{"formula": "BiSbTe3", "case": "sheet", "xc": "HSE06@PBE", "computed band gap [eV]": 1.19}
{"formula": "luzonite-type AlGa3As4", "xc": "DFT-PBEsol", "density [g/cm³]": 4.889, "mean distance to the nearest neighbour [Å]": 2.454, "lattice constant a [Å]": 5.667, "mean distance from Ga to its 4 nearest neighbours [Å]": 2.454, "mean distance from Al to its 4 nearest neighbours [Å]": 2.454}
{"formula": "Ge2 Mn3 Pd3", "sg": "P-62m, No. 189", "xc": "DFT-r2SCAN", "volume [Å³ per atom]": 15.2}
{"formula": "FeRhAs4", "sg": "P2/m", "xc": "DFT-r2SCAN", "volume [Å³ per atom]": 16.3}
{"formula": "Cu2 Pt1 Rh1", "sg": "P4mm, No. 99", "xc": "DFT-r2SCAN", "density of states within about 0.2 eV of the Fermi level [states/eV per atom]": 1.123, "mean Fermi velocity [10⁵ m/s]": 2.955, "shear modulus (Hill average) [GPa]": 77.02, "Young's modulus (Hill average) [GPa]": 206.0, "elastic constant C11 [GPa]": 335.2, "elastic constant C12 [GPa]": 141.3}
{"formula": "Ba point defect in the Al8Ga28N36 host", "xc": "VASP (PBE+U)", "level above the valence edge [eV]": 1.348, "DLTS peak temperature [K]": 677, "luminescence energy [eV]": 1.90, "radiative electron capture coefficient [10⁻¹³ cm³/s]": 0.115}
{"formula": "C2 Ti1 V1 Zr1", "sg": "R3m, No. 160", "xc": "PET-OMat-S (machine-learned potential)", "lowest optical phonon at the zone centre (negative if imaginary) [cm⁻¹]": 142.2}
{"formula": "Li1 N2 Nb1", "sg": "P6_3/mmc, No. 194", "xc": "r2SCAN, averaged at 300 K", "mean hole mass [mₑ]": 0.71}